DFT results

We ran r²SCAN on YMg7 (P-6m2) and found that its smallest magnesium–magnesium separation d_min is 3.18 Å and its nearest-neighbour Y–Mg distance is 3.23 Å.

When Y3Rh3In2Sn (Amm2) is calculated with r²SCAN, the nearest-neighbour Rh–Sn distance is 2.70 Å, the nearest-neighbour Rh–In distance is 2.76 Å and the nearest-neighbour Y–Rh distance is 2.97 Å.

We ran r²SCAN on Sc2Ni2Sn (Cmmm) and found that its smallest nickel–nickel separation d_min is 2.43 Å, its nearest-neighbour Ni–Sn distance is 2.62 Å and its nearest-neighbour Sc–Ni distance is 2.67 Å.

When Y2Ni2Ga3 (C2/m) is calculated with r²SCAN, the nearest-neighbour Ni–Ga distance is 2.44 Å and the nearest-neighbour Y–Ni distance is 2.84 Å.

We ran r²SCAN on Ti8AlBi2 (C2/m) and found that its smallest titanium–titanium separation d_min is 2.72 Å, its nearest-neighbour Ti–Al distance is 2.81 Å and its nearest-neighbour Ti–Bi distance is 2.90 Å.

When CuPdSe (C2/m) is calculated with r²SCAN, the nearest-neighbour Cu–Se distance is 2.47 Å and the nearest-neighbour Pd–Se distance is 2.56 Å.

When NaMgUCl6 (P-31c) is calculated with r2SCAN+U, the nearest-neighbour Mg–Cl distance is 2.52 Å, the nearest-neighbour U–Cl distance is 2.78 Å and the nearest-neighbour Na–Cl distance is 2.87 Å.

We ran r²SCAN on Ca3Pt2Zn9 (Immm) and found that its smallest zinc–zinc separation d_min is 2.55 Å, its nearest-neighbour Pt–Zn distance is 2.61 Å and its nearest-neighbour Ca–Zn distance is 2.99 Å.

When Ta6MnAl (Pm-3) is calculated with r²SCAN, the smallest tantalum–tantalum separation d_min is 2.55 Å, the nearest-neighbour Ta–Mn distance is 2.88 Å and the nearest-neighbour Ta–Al distance is 2.89 Å.

We ran r²SCAN on Ti2Ni9Al (P4/mmm) and found that its nearest-neighbour Ni–Al distance is 2.49 Å, its smallest nickel–nickel separation d_min is 2.49 Å and its nearest-neighbour Ti–Ni distance is 2.50 Å.

When CaLu2O4 (Fd-3m) is calculated with r²SCAN, the nearest-neighbour Lu–O distance is 2.23 Å and the nearest-neighbour Ca–O distance is 2.27 Å.

We ran r²SCAN on copper antimony disulfide (C2/c) and found that its nearest-neighbour Cu–S distance is 2.19 Å and its nearest-neighbour Sb–S distance is 2.47 Å.